Compound; Space group; Method; Volume [Å³/atom]
orthorhombic TiRh6Au2; Immm, no. 71; DFT-PBEsol; 14.5